Simulation summary

- wurtzite SiGe (P6₃mc, no. 186): DFT (PBEsol) unit cell volume 84.74 Å³, number of atoms in the cell 4
- Zr2V4TaMoGe4 (I4mm): DFT (PBEsol) unit cell volume 370.5 Å³, number of formula units Z 2
- I1 Lu1 S1 (Pmmn, no. 59): r2SCANh conventional cell volume (Z = 2) 205.0 Å³
- zircon-type ScVO4 (I41/amd): r2SCANh cell volume V 279.1 Å³, number of atoms in the cell 24
- MnP-type IrSi (Pnma): r2SCAN meta-GGA volume of the unit cell 113.0 Å³, number of formula units Z 4, volume per atom 14.13 Å³
- lanthanum oxyselenide (P-3m1, no. 164): r2SCAN meta-GGA cell volume V 104.0 Å³, number of atoms in the cell 5, volume per atom 20.81 Å³
- CdI2-type MgI2 (P-3m1): MS2 volume of the unit cell 109.7 Å³, number of formula units Z 1, volume per atom 36.57 Å³
- β-SnS (Cmcm): r2SCAN+rVV10 volume of the conventional unit cell (8 atoms) 190.9 Å³
- tantalum (Im-3m, no. 229): DFT (PBE) conventional cell volume (2 atoms) 36.55 Å³, volume per atom 18.27 Å³
- CaMgMo6S8 (P1): r2SCAN+rVV10 unit cell volume 296.3 Å³, number of atoms in the cell 16, volume per atom 18.52 Å³
- Co-Pt compound CoPt (Pm-3m, no. 221): SCAN conventional cell volume (Z = 1) 27.03 Å³
- Sc-Ti-Ru-In compound ScTiRuIn (P4mm, no. 99): PET-MAD-S 1.6 (machine-learned potential) unit cell volume (Z = 1) 73.63 Å³
- Ag2 Ge1 Ni1 O4 (Pmm2, no. 25): PET-OMat-S (machine-learned potential) (remark: doubtful: it relaxed to a cell whose proportions differ from the given one's by over 8%) volume of the unit cell 95.60 Å³, number of atoms in the cell 8
- TiNbO₄ (titanium niobium oxide) (Cm, no. 8): PET-OMat-S (machine-learned potential) volume of the unit cell (24 atoms) 314.1 Å³
- BiRuO₃ (bismuth ruthenium oxide) (Pm-3m, no. 221): DFT (PBEsol) volume of the unit cell 60.32 Å³, number of formula units Z 1, volume per atom 12.06 Å³
- ZrV₂O₆ (zirconium vanadium oxide) (Cm, no. 8): r2SCAN+U unit-cell volume (Z = 2) 203.2 Å³, volume per atom 11.29 Å³
- Ti-Cu-Zn compound TiCuZn₆ (P4/mmm, no. 123): r2SCAN meta-GGA unit cell volume 111.0 Å³, number of formula units Z 1
- ZrO2 (P42/nmc): PET-OMat-S (machine-learned potential) cell volume V (6 atoms) 69.35 Å³, volume per atom 11.56 Å³
- As1 Cd1 Ga1 S1 (R3m, no. 160): PET-OMAD-S (machine-learned potential) conventional cell volume (hexagonal axes, Z = 3) 283.3 Å³
- sulfur (Pm-3m, no. 221): DFT (PBEsol) volume of the unit cell (1 atom) 16.43 Å³, volume per atom 16.43 Å³
- Ac3 As1 Pm2 S3 (P3m1, no. 156): r2SCAN meta-GGA conventional cell volume (9 atoms) 267.3 Å³
- La2NiCoO6 (P21/c): r2SCAN+U unit cell volume 229.6 Å³, number of atoms in the cell 20
- Ir-Pt-Al-Co compound Ir₄Pt₂Al₃Co₃ (I4/mmm, no. 139): DFT (PBEsol) volume of the conventional unit cell (24 atoms) 315.5 Å³
- PdNi₂InSb (palladium nickel indium antimonide) (P3m1, no. 156): HISS unit cell volume (Z = 1) 80.32 Å³, volume per atom 16.06 Å³
- Ba₄NaCuO₆ (barium sodium copper oxide) (C2/m, no. 12): DFT (PBEsol) unit-cell volume (24 atoms) 412.5 Å³
- LaPdGe2 (Cmcm): HSE06 hybrid DFT cell volume V (16 atoms) 336.1 Å³
- Bi1 Cu2 S4 Sb1 (P2₁/m, no. 11): SevenNet-0+D3(BJ) (machine-learned potential) unit-cell volume (Z = 2) 328.6 Å³, volume per atom 20.54 Å³
- CdZnTe2 (P3m1): DFT (PBE) volume of the conventional unit cell (4 atoms) 130.3 Å³, volume per atom 32.57 Å³
- Ga1 Ge1 Sb1 Se1 (P3m1, no. 156): HSE06+D3(BJ) conventional cell volume 103.4 Å³, number of atoms in the cell 4, volume per atom 25.85 Å³
- Hg1 Po2 Ra1 (I4/mcm, no. 140): r2SCAN+rVV10 cell volume (Z = 4) 591.8 Å³
- YZrP₂ (yttrium zirconium phosphide) (R-3m, no. 166): r2SCAN+SOC conventional cell volume (hexagonal axes) 245.1 Å³, number of atoms in the cell 12, volume per atom 20.43 Å³
- Cs-Co-In compound CsCo₃In₄ (R-3m, no. 166): r2SCAN+rVV10 unit cell volume (hexagonal axes, Z = 6) 1127 Å³, volume per atom 23.47 Å³